Au8In2Si (Cm, No. 8) / DFT-r2SCAN / E_above_hull: 44 meV per atom / crystal binding energy relative to isolated atoms: 3.42 eV per atom / electronic density of states at the Fermi level N(E_F): 0.27 per eV per atom / unrenormalised electronic heat capacity coefficient: 7.0 mJ/(mol K²) / crystallographic density D_x: 14.54 g/cm3 / formation energy per atom including spin-orbit coupling: -0.072 eV per atom
Mg3Pd4Al7 (C2/m, No. 12) / DFT-r2SCAN / E_above_hull: 91 meV per atom / crystal binding energy relative to isolated atoms: 3.85 eV per atom / electronic density of states at the Fermi level N(E_F): 0.31 per eV per atom / unrenormalised electronic heat capacity coefficient: 10.4 mJ/(mol K²) / crystallographic density D_x: 4.81 g/cm3
Sc3Mg4In (Immm, No. 71) / DFT-r2SCAN / E_above_hull: 38 meV per atom / crystal binding energy relative to isolated atoms: 2.82 eV per atom / electronic density of states at the Fermi level N(E_F): 0.60 per eV per atom / unrenormalised electronic heat capacity coefficient: 11.36 mJ/(mol K²) / crystallographic density D_x: 3.16 g/cm3
Au13Al5 (C2/m, No. 12) / DFT-r2SCAN / E_above_hull: 52 meV per atom / crystal binding energy relative to isolated atoms: 3.70 eV per atom / electronic density of states at the Fermi level N(E_F): 0.26 per eV per atom / unrenormalised electronic heat capacity coefficient: 11.2 mJ/(mol K²) / crystallographic density D_x: 14.73 g/cm3 / formation energy per atom including spin-orbit coupling: -0.239 eV per atom
La2Pt (Pnma) / DFT-r2SCAN / E_above_hull: 16 meV per atom / crystal binding energy relative to isolated atoms: 5.41 eV per atom / electronic density of states at the Fermi level N(E_F): 1.01 per eV per atom / unrenormalised electronic heat capacity coefficient: 7.11 mJ/(mol K²) / crystallographic density D_x: 9.04 g/cm3 / formation energy per atom including spin-orbit coupling: -0.890 eV per atom
BaMg2Sn2 (P4/nmm, No. 129) / DFT-r2SCAN / E_above_hull: 10 meV per atom / crystal binding energy relative to isolated atoms: 2.96 eV per atom / electronic density of states at the Fermi level N(E_F): 0.22 per eV per atom / unrenormalised electronic heat capacity coefficient: 2.60 mJ/(mol K²) / crystallographic density D_x: 4.81 g/cm3 / formation energy per atom including spin-orbit coupling: -0.570 eV per atom
Ag8Zn2Ga (C2/m) / DFT-r2SCAN / E_above_hull: 22 meV per atom / crystal binding energy relative to isolated atoms: 2.62 eV per atom / electronic density of states at the Fermi level N(E_F): 0.26 per eV per atom / unrenormalised electronic heat capacity coefficient: 6.6 mJ/(mol K²) / crystallographic density D_x: 9.70 g/cm3
LaCo2GeSi (I4mm) / DFT-r2SCAN / E_above_hull: 1 meV per atom / crystal binding energy relative to isolated atoms: 4.98 eV per atom / electronic density of states at the Fermi level N(E_F): 0.59 per eV per atom / unrenormalised electronic heat capacity coefficient: 7.00 mJ/(mol K²) / crystallographic density D_x: 7.08 g/cm3
Ti5Pt6Zn (Immm) / DFT-r2SCAN / E_above_hull: 37 meV per atom / crystal binding energy relative to isolated atoms: 5.85 eV per atom / electronic density of states at the Fermi level N(E_F): 0.64 per eV per atom / unrenormalised electronic heat capacity coefficient: 18.1 mJ/(mol K²) / crystallographic density D_x: 13.45 g/cm3 / formation energy per atom including spin-orbit coupling: -0.923 eV per atom
ordered SrMg1.5Zn0.5Sn2 (P-4m2, No. 115) / DFT-r2SCAN / E_above_hull: 56 meV per atom / crystal binding energy relative to isolated atoms: 2.76 eV per atom / electronic density of states at the Fermi level N(E_F): 0.18 per eV per atom / unrenormalised electronic heat capacity coefficient: 2.10 mJ/(mol K²) / crystallographic density D_x: 4.84 g/cm3 / formation energy per atom including spin-orbit coupling: -0.437 eV per atom
Nb3In (P4/mmm, No. 123) / DFT-r2SCAN / E_above_hull: 25 meV per atom / crystal binding energy relative to isolated atoms: 5.48 eV per atom / electronic density of states at the Fermi level N(E_F): 0.58 per eV per atom / unrenormalised electronic heat capacity coefficient: 5.44 mJ/(mol K²) / crystallographic density D_x: 8.76 g/cm3
YMg11Al (C2/m) / DFT-r2SCAN / E_above_hull: 44 meV per atom / crystal binding energy relative to isolated atoms: 2.08 eV per atom / electronic density of states at the Fermi level N(E_F): 0.35 per eV per atom / unrenormalised electronic heat capacity coefficient: 10.7 mJ/(mol K²) / crystallographic density D_x: 2.15 g/cm3
Ti6VRu5 (Immm, No. 71) / DFT-r2SCAN / E_above_hull: 0.0 meV per atom / crystal binding energy relative to isolated atoms: 6.07 eV per atom / electronic density of states at the Fermi level N(E_F): 0.40 per eV per atom / unrenormalised electronic heat capacity coefficient: 11.3 mJ/(mol K²) / crystallographic density D_x: 7.99 g/cm3
AuAs2 (Pnnm, No. 58) / DFT-r2SCAN / E_above_hull: 59 meV per atom / crystal binding energy relative to isolated atoms: 3.03 eV per atom / electronic density of states at the Fermi level N(E_F): 0.42 per eV per atom / unrenormalised electronic heat capacity coefficient: 2.94 mJ/(mol K²) / crystallographic density D_x: 9.12 g/cm3 / formation energy per atom including spin-orbit coupling: 0.000 eV per atom
InSnSbS (R3m) / r²SCAN+rVV10 / E_above_hull: 116 meV per atom / crystal binding energy relative to isolated atoms: 3.25 eV per atom / electronic density of states at the Fermi level N(E_F): 0.007 per eV per atom / unrenormalised electronic heat capacity coefficient: 0.068 mJ/(mol K²) / crystallographic density D_x: 5.33 g/cm3 / formation energy per atom including spin-orbit coupling: -0.252 eV per atom
YPd7Te2 (I4/mmm, No. 139) / DFT-r2SCAN / E_above_hull: 42 meV per atom / crystal binding energy relative to isolated atoms: 4.25 eV per atom / electronic density of states at the Fermi level N(E_F): 0.47 per eV per atom / unrenormalised electronic heat capacity coefficient: 11.2 mJ/(mol K²) / crystallographic density D_x: 9.61 g/cm3 / formation energy per atom including spin-orbit coupling: -0.506 eV per atom
Ca3Cu4Sb4 (P-3m1, No. 164) / DFT-r2SCAN / E_above_hull: 50 meV per atom / crystal binding energy relative to isolated atoms: 3.51 eV per atom / electronic density of states at the Fermi level N(E_F): 0.30 per eV per atom / unrenormalised electronic heat capacity coefficient: 7.8 mJ/(mol K²) / crystallographic density D_x: 5.59 g/cm3 / formation energy per atom including spin-orbit coupling: -0.597 eV per atom
HfTaFe2 (P4/mmm, No. 123) / DFT-r2SCAN / E_above_hull: 118 meV per atom / crystal binding energy relative to isolated atoms: 5.99 eV per atom / electronic density of states at the Fermi level N(E_F): 0.56 per eV per atom / unrenormalised electronic heat capacity coefficient: 5.28 mJ/(mol K²) / crystallographic density D_x: 13.17 g/cm3 / formation energy per atom including spin-orbit coupling: -0.093 eV per atom
Y2GeP (Cmcm, No. 63) / DFT-r2SCAN / E_above_hull: 8 meV per atom / crystal binding energy relative to isolated atoms: 5.29 eV per atom / electronic density of states at the Fermi level N(E_F): 0.32 per eV per atom / unrenormalised electronic heat capacity coefficient: 3.00 mJ/(mol K²) / crystallographic density D_x: 5.08 g/cm3
Ba2Pt4CuGe3 (P-4m2) / DFT-r2SCAN / E_above_hull: 67 meV per atom / crystal binding energy relative to isolated atoms: 4.95 eV per atom / electronic density of states at the Fermi level N(E_F): 0.51 per eV per atom / unrenormalised electronic heat capacity coefficient: 12.1 mJ/(mol K²) / crystallographic density D_x: 10.79 g/cm3 / formation energy per atom including spin-orbit coupling: -0.691 eV per atom
Y6PdCu5 (Cmmm, No. 65) / DFT-r2SCAN / E_above_hull: 26 meV per atom / crystal binding energy relative to isolated atoms: 4.36 eV per atom / electronic density of states at the Fermi level N(E_F): 0.58 per eV per atom / unrenormalised electronic heat capacity coefficient: 16.4 mJ/(mol K²) / crystallographic density D_x: 6.34 g/cm3
ZrTi3Sb4 (R3) / DFT-r2SCAN / E_above_hull: 50 meV per atom / crystal binding energy relative to isolated atoms: 4.32 eV per atom / electronic density of states at the Fermi level N(E_F): 0.51 per eV per atom / unrenormalised electronic heat capacity coefficient: 9.68 mJ/(mol K²) / crystallographic density D_x: 7.31 g/cm3 / formation energy per atom including spin-orbit coupling: -0.579 eV per atom
Zr5CuAl2 (Pbam, No. 55) / DFT-r2SCAN / E_above_hull: 83 meV per atom / crystal binding energy relative to isolated atoms: 5.21 eV per atom / electronic density of states at the Fermi level N(E_F): 0.87 per eV per atom / unrenormalised electronic heat capacity coefficient: 16.40 mJ/(mol K²) / crystallographic density D_x: 5.99 g/cm3
Co3Ni4Ir (C2/m, No. 12) / DFT-r2SCAN / E_above_hull: 57 meV per atom / crystal binding energy relative to isolated atoms: 4.96 eV per atom / electronic density of states at the Fermi level N(E_F): 0.98 per eV per atom / unrenormalised electronic heat capacity coefficient: 18.40 mJ/(mol K²) / crystallographic density D_x: 11.18 g/cm3 / formation energy per atom including spin-orbit coupling: 0.030 eV per atom
LaCo2Sb2 (P4/nmm, No. 129) / DFT-r2SCAN / E_above_hull: 152 meV per atom / crystal binding energy relative to isolated atoms: 4.19 eV per atom / electronic density of states at the Fermi level N(E_F): 0.61 per eV per atom / unrenormalised electronic heat capacity coefficient: 7.15 mJ/(mol K²) / crystallographic density D_x: 8.34 g/cm3 / formation energy per atom including spin-orbit coupling: -0.498 eV per atom
BaAg9In2 (R-3m, No. 166) / DFT-r2SCAN / E_above_hull: 78 meV per atom / crystal binding energy relative to isolated atoms: 2.81 eV per atom / electronic density of states at the Fermi level N(E_F): 0.35 per eV per atom / unrenormalised electronic heat capacity coefficient: 10.0 mJ/(mol K²) / crystallographic density D_x: 8.78 g/cm3
Tl2RhW3O12 (C2/m, No. 12) / DFT-r2SCAN / E_above_hull: 70 meV per atom / crystal binding energy relative to isolated atoms: 5.58 eV per atom / electronic density of states at the Fermi level N(E_F): 0.04 per eV per atom / unrenormalised electronic heat capacity coefficient: 1.6 mJ/(mol K²) / crystallographic density D_x: 7.78 g/cm3 / formation energy per atom including spin-orbit coupling: -1.799 eV per atom
Ca4Pd (I4_1/amd, No. 141) / DFT-r2SCAN / E_above_hull: 21 meV per atom / crystal binding energy relative to isolated atoms: 2.80 eV per atom / electronic density of states at the Fermi level N(E_F): 0.62 per eV per atom / unrenormalised electronic heat capacity coefficient: 7.30 mJ/(mol K²) / crystallographic density D_x: 2.50 g/cm3
CeIrH3 (Cmcm, No. 63) / DFT-r2SCAN / E_above_hull: 11 meV per atom / crystal binding energy relative to isolated atoms: 4.25 eV per atom / electronic density of states at the Fermi level N(E_F): 0.21 per eV per atom / unrenormalised electronic heat capacity coefficient: 2.50 mJ/(mol K²) / crystallographic density D_x: 9.94 g/cm3 / formation energy per atom including spin-orbit coupling: -0.628 eV per atom
TaWS4 (Cmm2) / r²SCAN+rVV10 / E_above_hull: 17 meV per atom / crystal binding energy relative to isolated atoms: 5.89 eV per atom / electronic density of states at the Fermi level N(E_F): 0.33 per eV per atom / unrenormalised electronic heat capacity coefficient: 4.68 mJ/(mol K²) / crystallographic density D_x: 7.20 g/cm3 / formation energy per atom including spin-orbit coupling: -1.034 eV per atom
TeSe (I4/m, No. 87) / r²SCAN+rVV10 / E_above_hull: 134 meV per atom / crystal binding energy relative to isolated atoms: 2.48 eV per atom / electronic density of states at the Fermi level N(E_F): 0.39 per eV per atom / unrenormalised electronic heat capacity coefficient: 1.86 mJ/(mol K²) / crystallographic density D_x: 5.80 g/cm3 / formation energy per atom including spin-orbit coupling: 0.116 eV per atom
Ag2MgAsSe4 (I-4, No. 82) / r²SCAN+rVV10 / E_above_hull: 130 meV per atom / crystal binding energy relative to isolated atoms: 3.09 eV per atom / electronic density of states at the Fermi level N(E_F): 0.55 per eV per atom / unrenormalised electronic heat capacity coefficient: 10.32 mJ/(mol K²) / crystallographic density D_x: 5.00 g/cm3